When rhombohedral Sr6NiAu2 [R-3] is calculated with DFT-r2SCAN (remark: metallic, and in good metals electrons carry most of the heat), the B/G is 1.97, the longitudinal elastic wave velocity (vl) is 2.53 km s⁻¹, the transverse sound velocity is 1.39 km s⁻¹, the average acoustic velocity is 1.55 km s⁻¹, the Debye temperature is 135 K and the minimum lattice contribution to the thermal conductivity is 0.25 W m-1 K-1.
We ran DFT-r2SCAN on tetragonal NiPt5Cu4 [P4/mmm] (remark: metallic, and in good metals electrons carry most of the heat) and found that its B/G is 3.01, its longitudinal elastic wave velocity (vl) is 4.45 km s⁻¹, its transverse sound velocity is 2.13 km s⁻¹, its average acoustic velocity is 2.40 km s⁻¹, its Debye temperature is 301 K and its minimum lattice contribution to the thermal conductivity is 0.86 W m-1 K-1.
When hexagonal MnFeGa [P6_3/mmc] is calculated with DFT-r2SCAN (remark: metallic, and in good metals electrons carry most of the heat), the B/G is 1.84, the longitudinal elastic wave velocity (vl) is 5.81 km s⁻¹, the transverse sound velocity is 3.26 km s⁻¹, the average acoustic velocity is 3.63 km s⁻¹, the Debye temperature is 456 K and the minimum lattice contribution to the thermal conductivity is 1.2 W m-1 K-1.
We ran DFT-r2SCAN on Sc6SiAs2Se3 [C2/m] (remark: metallic, and in good metals electrons carry most of the heat) and found that its B/G is 1.48, its longitudinal elastic wave velocity (vl) is 5.96 km s⁻¹, its transverse sound velocity is 3.55 km s⁻¹, its average acoustic velocity is 3.93 km s⁻¹, its Debye temperature is 427 K and its minimum lattice contribution to the thermal conductivity is 0.97 W m-1 K-1.
We ran r2SCAN+U on tetragonal YFeO4 [I4_1/amd] and found that its B/G is 2.89, its longitudinal elastic wave velocity (vl) is 6.50 km s⁻¹, its transverse sound velocity is 3.16 km s⁻¹, its average acoustic velocity is 3.56 km s⁻¹, its Debye temperature is 448 K and its minimum lattice contribution to the thermal conductivity is 1.3 W m-1 K-1.
When tetragonal V4Mo3Ru [P4/mmm] is calculated with DFT-r2SCAN (remark: metallic, and in good metals electrons carry most of the heat), the B/G is 2.47, the longitudinal elastic wave velocity (vl) is 6.61 km s⁻¹, the transverse sound velocity is 3.39 km s⁻¹, the average acoustic velocity is 3.80 km s⁻¹, the Debye temperature is 469 K and the minimum lattice contribution to the thermal conductivity is 1.3 W m-1 K-1.
We ran DFT-r2SCAN on monoclinic Ir4Sn3Si [Pm] (remark: metallic, and in good metals electrons carry most of the heat) and found that its B/G is 2.74, its longitudinal elastic wave velocity (vl) is 4.25 km s⁻¹, its transverse sound velocity is 2.10 km s⁻¹, its average acoustic velocity is 2.36 km s⁻¹, its Debye temperature is 268 K and its minimum lattice contribution to the thermal conductivity is 0.68 W m-1 K-1.
We ran DFT-r2SCAN on tetragonal BiTh2N2 [I4/mmm] (remark: metallic, and in good metals electrons carry most of the heat) and found that its B/G is 1.98, its longitudinal elastic wave velocity (vl) is 3.53 km s⁻¹, its transverse sound velocity is 1.94 km s⁻¹, its average acoustic velocity is 2.16 km s⁻¹, its Debye temperature is 225 K and its minimum lattice contribution to the thermal conductivity is 0.50 W m-1 K-1.
We ran DFT-r2SCAN on CaPdZnAl [R3m] (remark: metallic, and in good metals electrons carry most of the heat) and found that its B/G is 2.01, its longitudinal elastic wave velocity (vl) is 4.60 km s⁻¹, its transverse sound velocity is 2.52 km s⁻¹, its average acoustic velocity is 2.81 km s⁻¹, its Debye temperature is 303 K and its minimum lattice contribution to the thermal conductivity is 0.70 W m-1 K-1.
When Ta6NbPt [Amm2] is calculated with DFT-r2SCAN (remark: metallic, and in good metals electrons carry most of the heat), the B/G is 3.74, the longitudinal elastic wave velocity (vl) is 4.20 km s⁻¹, the transverse sound velocity is 1.86 km s⁻¹, the average acoustic velocity is 2.10 km s⁻¹, the Debye temperature is 241 K and the minimum lattice contribution to the thermal conductivity is 0.66 W m-1 K-1.
We ran r2SCAN+U+rVV10 on orthorhombic CoHPO3·H2O [Pca2_1] and found that its B/G is 1.98, its longitudinal elastic wave velocity (vl) is 5.51 km s⁻¹, its transverse sound velocity is 3.02 km s⁻¹, its average acoustic velocity is 3.37 km s⁻¹, its Debye temperature is 469 K and its minimum lattice contribution to the thermal conductivity is 1.4 W m-1 K-1.
We ran DFT-r2SCAN on BaCu2ZrS4 [I222] and found that its B/G is 2.84, its longitudinal elastic wave velocity (vl) is 3.45 km s⁻¹, its transverse sound velocity is 1.69 km s⁻¹, its average acoustic velocity is 1.89 km s⁻¹, its Debye temperature is 195 K and its minimum lattice contribution to the thermal conductivity is 0.45 W m-1 K-1.
We ran DFT-r2SCAN on tetragonal SrMg2Al2 [I4/mmm] (remark: metallic, and in good metals electrons carry most of the heat) and found that its B/G is 1.77, its longitudinal elastic wave velocity (vl) is 5.46 km s⁻¹, its transverse sound velocity is 3.10 km s⁻¹, its average acoustic velocity is 3.44 km s⁻¹, its Debye temperature is 347 K and its minimum lattice contribution to the thermal conductivity is 0.74 W m-1 K-1.
When monoclinic HfF4·3H2O [P2_1/c] is calculated with r2SCAN+rVV10, the B/G is 2.36, the longitudinal elastic wave velocity (vl) is 3.62 km s⁻¹, the transverse sound velocity is 1.88 km s⁻¹, the average acoustic velocity is 2.11 km s⁻¹, the Debye temperature is 301 K and the minimum lattice contribution to the thermal conductivity is 0.95 W m-1 K-1.
When triclinic C12H16Cl2N2Si [P-1] is calculated with r2SCAN+rVV10, the B/G is 2.12, the longitudinal elastic wave velocity (vl) is 3.83 km s⁻¹, the transverse sound velocity is 2.06 km s⁻¹, the average acoustic velocity is 2.30 km s⁻¹, the Debye temperature is 321 K and the minimum lattice contribution to the thermal conductivity is 0.97 W m-1 K-1.
We ran DFT-r2SCAN on tetragonal Sc4MgRh3 [P4/mmm] (remark: metallic, and in good metals electrons carry most of the heat) and found that its B/G is 3.24, its longitudinal elastic wave velocity (vl) is 5.15 km s⁻¹, its transverse sound velocity is 2.41 km s⁻¹, its average acoustic velocity is 2.71 km s⁻¹, its Debye temperature is 310 K and its minimum lattice contribution to the thermal conductivity is 0.82 W m-1 K-1.
We ran DFT-r2SCAN on tetragonal ZrTi2Zn [P4/mmm] (remark: metallic, and in good metals electrons carry most of the heat) and found that its B/G is 1.88, its longitudinal elastic wave velocity (vl) is 5.11 km s⁻¹, its transverse sound velocity is 2.85 km s⁻¹, its average acoustic velocity is 3.17 km s⁻¹, its Debye temperature is 362 K and its minimum lattice contribution to the thermal conductivity is 0.88 W m-1 K-1.
We ran DFT-r2SCAN on Ga2P3O9F3 [P63/m] and found that its B/G is 1.12, its longitudinal elastic wave velocity (vl) is 4.73 km s⁻¹, its transverse sound velocity is 3.02 km s⁻¹, its average acoustic velocity is 3.32 km s⁻¹, its Debye temperature is 425 K and its minimum lattice contribution to the thermal conductivity is 1.1 W m-1 K-1.
We ran r2SCAN+U on CoPdO3 [R-3] and found that its B/G is 2.75, its longitudinal elastic wave velocity (vl) is 6.47 km s⁻¹, its transverse sound velocity is 3.21 km s⁻¹, its average acoustic velocity is 3.60 km s⁻¹, its Debye temperature is 489 K and its minimum lattice contribution to the thermal conductivity is 1.5 W m-1 K-1.
We ran DFT-r2SCAN on Ca2ZrPt3Ge4 [P-4m2] (remark: metallic, and in good metals electrons carry most of the heat) and found that its B/G is 3.35, its longitudinal elastic wave velocity (vl) is 4.18 km s⁻¹, its transverse sound velocity is 1.93 km s⁻¹, its average acoustic velocity is 2.18 km s⁻¹, its Debye temperature is 240 K and its minimum lattice contribution to the thermal conductivity is 0.61 W m-1 K-1.
When GdYH2I4 [P-6m2] is calculated with r2SCAN+rVV10, the B/G is 1.63, the longitudinal elastic wave velocity (vl) is 2.87 km s⁻¹, the transverse sound velocity is 1.67 km s⁻¹, the average acoustic velocity is 1.85 km s⁻¹, the Debye temperature is 184 K and the minimum lattice contribution to the thermal conductivity is 0.39 W m-1 K-1.
We ran DFT-r2SCAN on tetragonal BaV2As2 [I4/mmm] (remark: metallic, and in good metals electrons carry most of the heat) and found that its B/G is 1.71, its longitudinal elastic wave velocity (vl) is 4.34 km s⁻¹, its transverse sound velocity is 2.49 km s⁻¹, its average acoustic velocity is 2.76 km s⁻¹, its Debye temperature is 293 K and its minimum lattice contribution to the thermal conductivity is 0.66 W m-1 K-1.
When monoclinic SrAg2MgF6 [P2_1/c] is calculated with DFT-r2SCAN, the B/G is 3.44, the longitudinal elastic wave velocity (vl) is 4.49 km s⁻¹, the transverse sound velocity is 2.06 km s⁻¹, the average acoustic velocity is 2.32 km s⁻¹, the Debye temperature is 284 K and the minimum lattice contribution to the thermal conductivity is 0.81 W m-1 K-1.
When trigonal CaMgPt2Si2 [P-3m1] is calculated with DFT-r2SCAN (remark: metallic, and in good metals electrons carry most of the heat), the B/G is 2.26, the longitudinal elastic wave velocity (vl) is 4.58 km s⁻¹, the transverse sound velocity is 2.42 km s⁻¹, the average acoustic velocity is 2.70 km s⁻¹, the Debye temperature is 307 K and the minimum lattice contribution to the thermal conductivity is 0.76 W m-1 K-1.